formula, functional, remark, hole barrier [eV]
GaN covered by a-Ti0.6Si0.4O1.45N0.36, r2SCAN with hybrid band edges, a learned potential made the glass, 0.47
Co3Zr on amorphous Al2O3, r2SCAN with HSE06 band edges, a learned potential made the glass; doubtful, 4.476
Zr3Al gate electrode on a-ZrO2, r2SCAN with HSE06 band edges, a learned potential made the glass; doubtful, 4.23
Zn3Al gate electrode on a-Al2O3, r2SCAN with HSE06 band edges, a learned potential made the glass; doubtful, 4.636
tetragonal NbPd3(112)/orthorhombic BiVO4(010) stack, r2SCAN+rVV10 with HSE06 band edges, this method failed a lab check: a barrier's change between two metals on one substrate, 2.89
"crystalline Hf3NbN4 gate electrode on a-ZrO2, with 7 O/nm² at the interface", r2SCAN with HSE06 band edges, a learned potential made the glass; doubtful, 3.425
cubic Au(111)/cubic PbSe(111) stack, r2SCAN+rVV10 with HSE06 band edges, this method failed a lab check: a barrier's change between two metals on one substrate, -0.00214
cubic LaSb(100)/cubic PbF2(110) stack, r2SCAN+rVV10 with HSE06 band edges, this method failed a lab check: a barrier's change between two metals on one substrate, 3.99